BaAgZnAs2 [I-4m2]
functional: HISS+SOC
density of states within about 0.2 eV of the Fermi level: 0.340 states/eV per atom

PtZn2Ag2 [Cm]
functional: DFT-PBEsol
remark: doubtful: it relaxed to a cell whose proportions differ from the given one's by over 8%
density of states within about 0.2 eV of the Fermi level: 0.233 states/eV per atom

YCu2Si2 [I4/mmm]
functional: LAK
density of states within about 0.2 eV of the Fermi level: 0.215 states/eV per atom

TaW3 [P4/nmm]
functional: vdW-DF3-opt1
density of states within about 0.2 eV of the Fermi level: 0.319 states/eV per atom

1T-niobium(IV) selenide
functional: rev-vdW-DF2
density of states within about 0.2 eV of the Fermi level: 0.581 states/eV per atom
mean Fermi velocity: 4.810 10⁵ m/s

MoPtNi2 [Pmm2]
functional: DFT-r2SCAN
density of states within about 0.2 eV of the Fermi level: 1.086 states/eV per atom
mean Fermi velocity: 2.705 10⁵ m/s
Drude plasma energy (mean over directions): 4.595 eV
resistivity times mean free path, ρλ (mean over directions): 7.658 10⁻¹⁶ Ω m²

TaIrCo4 [F-43m]
functional: DFT-PBEsol
density of states within about 0.2 eV of the Fermi level: 1.646 states/eV per atom
spin polarisation near the Fermi level: -57.19 %
shear modulus (Hill average): 112.8 GPa
Young's modulus (Hill average): 294.4 GPa
elastic constant C11: 402.1 GPa
elastic constant C12: 178.0 GPa

Ru3IrCo3 [R3m]
functional: DFT-PBEsol
density of states within about 0.2 eV of the Fermi level: 1.191 states/eV per atom
spin polarisation near the Fermi level: -19.49 %
largest spin moment on one atom: 1.537 μB

MnNi6Zn [P-6m2], -3.6% uniaxial deformation along [1-100]
functional: DFT-r2SCAN
density of states within about 0.2 eV of the Fermi level: 0.664 states/eV per atom
spin polarisation near the Fermi level: -47.90 %
largest spin moment on one atom: 3.620 μB
uniaxial stress, positive in tension: -7.415 GPa

B27-titanium monoboride, -1.2% biaxial strain parallel to (010)
functional: DFT-r2SCAN
density of states within about 0.2 eV of the Fermi level: 0.449 states/eV per atom
energy relative to the unstrained cell: 5.227 meV/atom
mean in-plane stress, positive in tension: -6.754 GPa

RhPdZnAl [P4mm], -1.5% uniaxial strain along [110]
functional: DFT-PBEsol
density of states within about 0.2 eV of the Fermi level: 0.346 states/eV per atom
mean Fermi velocity: 5.578 10⁵ m/s
energy relative to the unstrained cell: 2.124 meV/atom
uniaxial stress, positive in tension: -2.672 GPa

Nb4ZnC2As [P-6m2]
functional: MS2
density of states within about 0.2 eV of the Fermi level: 0.351 states/eV per atom

YRh2GaSi(100) [P4/nmm], film 8.1 angstroms in thickness
functional: r2SCAN+SOC
remark: doubtful
density of states within about 0.2 eV of the Fermi level: 0.496 states/eV per atom

CuFeBi [P4/nmm], [001] axis strained by +1.6%, remaining dimensions unchanged
functional: DFT-PBEsol
density of states within about 0.2 eV of the Fermi level: 0.406 states/eV per atom
spin polarisation near the Fermi level: -9.18 %
largest spin moment on one atom: 2.494 μB
orbital moment of the most magnetic element: 0.117 μB
energy relative to the unstrained cell: 1.190 meV/atom
uniaxial stress, positive in tension: 1.614 GPa

SrPtAl2 [R-3m]
functional: DFT-r2SCAN
density of states within about 0.2 eV of the Fermi level: 0.688 states/eV per atom
mean Fermi velocity: 4.103 10⁵ m/s

LaAg5 [F-43m]
functional: AM05
density of states within about 0.2 eV of the Fermi level: 0.544 states/eV per atom